DFT results

crystal & symmetry & method & result \\
\hline
ordered Mg$_{0.5}$Zn$_{0.5}$S$_{0.75}$Se$_{0.25}$ & No. 156 & GGA-PBEsol & volume of the conventional unit cell (8 atoms) 173.2 Å³ \\
Al2PAs & P3m1 & MACE-MPA-0 (machine-learned potential) & volume of the conventional unit cell 88.24 Å³; number of formula units Z 1; volume per atom 22.06 Å³ \\
Au$_3$Nb$_{12}$Pt & No. 47 & r²SCAN & volume of the conventional unit cell (Z = 1) 282.2 Å³; volume per atom 17.64 Å³ \\
zinc blende iron mononitride & - & GGA-PBEsol & volume of the conventional unit cell (8 atoms) 72.72 Å³ \\
CNTa$_2$ & No. 59 & GGA-PBE & volume of the conventional unit cell 88.28 Å³; number of formula units Z 2 \\
BFe$_2$SiTi & No. 63 & r²SCAN & volume of the conventional unit cell (20 atoms) 239.8 Å³ \\
Al$_4$Ge$_2$La$_2$Ni & No. 139 & GGA-PBEsol & volume of the conventional unit cell (18 atoms) 354.7 Å³ \\
NaFeInF6 & P42nm & r2SCAN+U & volume of the conventional unit cell 241.4 Å³; number of atoms in the cell 18; volume per atom 13.41 Å³ \\
GaInO$_3$ & No. 155 & r2SCAN+D3(BJ) & volume of the conventional unit cell (hexagonal axes, Z = 6) 331.8 Å³ \\
Ta4TiC5 & Immm & GGA-PBEsol & volume of the conventional unit cell (Z = 2) 214.9 Å³; volume per atom 10.75 Å³ \\
ScBiSe3 & P21/m & GGA-PBEsol & volume of the conventional unit cell 270.4 Å³; number of atoms in the cell 10 \\
Rh2PtNi & P3m1 & GGA-PBEsol & volume of the conventional unit cell (Z = 1) 53.23 Å³ \\
Cs$_2$PdSe$_2$ & No. 71 & r²SCAN & volume of the conventional unit cell (Z = 2) 326.8 Å³ \\
CaMg$_3$Se$_4$ & No. 8 & r²SCAN & volume of the conventional unit cell 454.1 Å³; number of formula units Z 2 \\
Fe$_4$S$_2$SeTe & No. 187 & MACE-MPA-0 (machine-learned potential) & volume of the conventional unit cell 120.0 Å³; number of formula units Z 1 \\
Bi$_2$FeO$_6$Sc & No. 146 & SevenNet-0 (machine-learned potential) & volume of the conventional unit cell (hexagonal axes, 30 atoms) 403.5 Å³ \\
C$_2$LuNi & No. 129 & r2SCAN+rVV10 & volume of the conventional unit cell (Z = 2) 86.11 Å³; volume per atom 10.76 Å³ \\
GaGe$_3$Te$_4$Ti$_4$ & No. 111 & r²SCAN & volume of the conventional unit cell 258.5 Å³; number of atoms in the cell 12 \\
Zr4Ru & I4/m & optPBE-vdW & volume of the conventional unit cell 208.3 Å³; number of atoms in the cell 10 \\
CGeNbTi & No. 164 & r2SCAN+rVV10 & volume of the conventional unit cell (Z = 2) 110.0 Å³ \\
europium orthoniobate (EuNbO$_4$) & No. 15 & HSE & volume of the conventional unit cell (Z = 4) 305.0 Å³ \\
FeBr4 & I-42m & LDA & volume of the conventional unit cell 265.5 Å³; number of atoms in the cell 10 \\
BiLiO$_{16}$Sn$_3$Zn$_7$ & No. 3 & r²SCAN & volume of the conventional unit cell (28 atoms) 325.6 Å³ \\
BrHHfTe & No. 8 & HSE06+D3 & volume of the conventional unit cell (8 atoms) 165.7 Å³; volume per atom 20.71 Å³ \\
GeO$_4$Pb & No. 30 & TM & volume of the conventional unit cell 139.0 Å³; number of atoms in the cell 12 \\
CuSiP2 & I-42d & SG4 & volume of the conventional unit cell (16 atoms) 278.1 Å³ \\
low quartz (silica) & - & GGA-PBE & volume of the conventional unit cell 113.1 Å³; number of formula units Z 3 \\
MgMnO$_3$ & No. 148 & r²SCAN & volume of the conventional unit cell (hexagonal axes, 30 atoms) 288.6 Å³ \\
AlIr$_3$Ti$_2$ & No. 12 & r²SCAN & volume of the conventional unit cell (12 atoms) 173.9 Å³ \\
Cu2BeSiTe4 & I-4 & r2SCAN+rVV10 & volume of the conventional unit cell 396.0 Å³; number of atoms in the cell 16 \\
BaHfN$_2$ & No. 129 & HSE & volume of the conventional unit cell 143.0 Å³; number of formula units Z 2 \\
Li$_2$O$_3$W & No. 15 & GGA-PBE & volume of the conventional unit cell (Z = 4) 210.2 Å³ \\